compound; symmetry; system; method; remark; cleaving energy [J/m^2]
SnGe2S3Se3; #157; sheet, 1 ML; PBE+D3(BJ); -; 0.35
1T-HfS2; -; sheet, 1 ML; optB86b-vdW; -; 0.37
TiSnSSe3; Cm; sheet, 1 layer; optB86b-vdW; -; 0.34
HfZrS4; #10; sheet, thickness of 2 layers; SevenNet-l3i5+D3(BJ) (machine-learned potential); -; 0.40
SnSSe; #11; sheet, 1 ML; PET-OMAD-S+D3(BJ) (machine-learned potential); -; 0.52
WMoSeTe3; #11; sheet, 1 ML; r2SCAN+rVV10; -; 0.35
α-SnO; P4/nmm; sheet, 3 layers; PBE+D3(BJ); -; 0.58
Ga3Se2S; #8; sheet, thickness of 2 layers; PBE+D3(BJ); -; 0.32
TiSnSe4; #10; sheet, thickness of 2 layers; GGA-PBE; doubtful: it includes the strain energy of another functional's geometry; 0.01
P2Se3; #14; sheet, thickness of 2 layers; PBE+D3(BJ); -; 0.40
Sb6Se2Te7; #12; sheet, thickness of 2 layers; r2SCAN+D3(BJ); -; 0.32
CuFeCl4; #12; sheet, 1 ML; rev-vdW-DF2; -; 0.22